Calculated properties

formula & symmetry & system & theory & remark & highest-frequency Γ mode without LO–TO splitting [1/cm] \\
\hline
Mn3Pt2 & P4/mmm, #123 & +1% strain applied along the [100] axis & r2SCAN & not the ground state; doubtful; without LO-TO splitting & 260 \\
Mn(H2PO4)2·2H2O & P2_1/c, #14 & - & r2SCAN+U+rVV10 & without LO-TO splitting & 3386 \\
AgGa2BiTe2 & I-4m2, #119 & - & r2SCAN & without LO-TO splitting & 212 \\
Ba8P4OF2 & I4/mmm, #139 & - & r2SCAN+rVV10 & has imaginary modes; without LO-TO splitting & 317 \\
ordered Sn0.25Ge0.25Si0.5O2 & C2/m, #12 & - & PBEsol & without LO-TO splitting & 845 \\
NaZr2AsTe2 & R-3m, #166 & - & HSE06 & without LO-TO splitting & 255 \\
Ta2VCN2 & Pm, #6 & - & PBEsol & without LO-TO splitting & 747 \\
Rb2Li2SnO4 & C2/m & - & PBEsol & without LO-TO splitting & 636 \\
W3Fe5 & P4/mmm, #123 & - & r2SCAN & without LO-TO splitting & 311 \\
ordered BiSbS0.5Te2.5 & R3m, #160 & - & PET-OMat-S+D3(BJ) (machine-learned potential) & without LO-TO splitting & 198 \\
Y3NbO7 & Pnma & - & MACE-MPA-0+D3(BJ) (machine-learned potential) & without LO-TO splitting & 858 \\
Bi2S2Se & R-3m, #166 & +1.6% [1-100] uniaxial strain, lateral dimensions fixed & rev-vdW-DF2 & without LO-TO splitting & 241 \\
V3Cr2W7 & Immm, #71 & under biaxial strain of +2.4% in the (100) plane & PBEsol & without LO-TO splitting & 303 \\
CuAl2-type Ta2Ni & I4/mcm & +2% biaxial strain in the (100) plane & EAM (force field) & without LO-TO splitting & 284 \\
YPtInAl4 & P4/mmm, #123 & - & SevenNet-l3i5 (machine-learned potential) & without LO-TO splitting & 321 \\
Cu3AsSe2S2 & Fmm2, #42 & - & r2SCAN & without LO-TO splitting & 313 \\
CaAg(SeO3)2 & C2/c & - & r2SCAN & without LO-TO splitting & 865 \\
HfHgCu4 & F-43m & - & WC & without LO-TO splitting & 362 \\
CsCoS2 & R3m & - & PBEsol & without LO-TO splitting & 342 \\
AuInO2 & R-3m, #166 & - & r2SCAN & without LO-TO splitting & 642 \\
CeVO3 & P2_1/c, #14 & - & r2SCAN+U & without LO-TO splitting & 676 \\
double perovskite Ba2InTaO6 & - & - & PBEsol & without LO-TO splitting & 812 \\
Au2InScSe3S & P1, #1 & - & PET-MAD-S 1.6 (machine-learned potential) & without LO-TO splitting & 336 \\
ZrCuSi & Pnma, #62 & - & r2SCAN & without LO-TO splitting & 378 \\
SrVO3Cl & Pnma, #62 & - & r2SCAN & without LO-TO splitting & 1028 \\
chalcopyrite-type LiPN2 & - & - & r2SCAN & without LO-TO splitting & 1061 \\
Ti2TaAl3 & Cmmm, #65 & - & HSE06 & without LO-TO splitting & 326 \\
ScGaTeO6 & P-31c & - & r2SCAN & without LO-TO splitting & 756 \\
C12H12GdNaO12 & C222_1, #20 & - & r2SCAN+rVV10 & has imaginary modes; without LO-TO splitting & 3709 \\
Pd5Cu & P4/mmm, #123 & - & HSE06 & without LO-TO splitting & 224 \\
spinel Ni2CoS4 & - & - & r2SCAN & without LO-TO splitting & 378 \\
LuAl2Si2 & P-3m1, #164 & under biaxial strain of +1.6% in the (0001) plane & PBEsol & without LO-TO splitting & 366 \\